First-principles data

GGA-PBEsol run on Zr₄W (space group P1̄, no. 2) finished: volume of the unit cell = 103.3 Å³, number of atoms in the cell = 5
PET-OMat-S (machine-learned potential) run on Cs2CaMn2Te4 (space group C2/m) (remark: not the ground state) finished: volume of the unit cell = 684.3 Å³, number of formula units Z = 2
PET-OMat-S (machine-learned potential) run on chromium(II) selenide (CrSe) (space group P6₃mc, no. 186) finished: volume of the unit cell (Z = 2) = 98.23 Å³
GGA-PBEsol run on HfNbMn₂ (space group Fm3̄m, no. 225) finished: volume of the unit cell = 231.4 Å³, number of formula units Z = 4
r2SCAN meta-GGA run on Cs₂LiGaF₆ (space group Fm3̄m, no. 225) finished: volume of the unit cell (40 atoms) = 622.4 Å³
SevenNet-l3i5 (machine-learned potential) run on NiCu (space group Pm3̄m, no. 221) finished: volume of the unit cell (Z = 1) = 22.12 Å³
OFR2 run on Zr₆O₂N (space group P3̄1m, no. 162) finished: volume of the unit cell = 143.7 Å³, number of atoms in the cell = 9
DFT-LDA run on Hf4CO3 (space group Pm-3m) finished: volume of the unit cell (Z = 1) = 90.36 Å³
r2SCAN+SOC run on HfTi3C2N2 (space group Pmmm) finished: volume of the unit cell = 83.42 Å³, number of formula units Z = 1
r2SCAN meta-GGA run on KBiHf₂Se₆ (space group P4/mmm, no. 123) finished: volume of the unit cell (10 atoms) = 278.7 Å³
r2SCAN+rVV10 run on AmI3 (space group R-3) finished: volume of the unit cell (hexagonal axes, 24 atoms) = 1051 Å³
PET-OMat-S (machine-learned potential) run on BiSc₂AlO₆ (space group R3, no. 146) finished: volume of the unit cell (hexagonal axes, Z = 3) = 366.6 Å³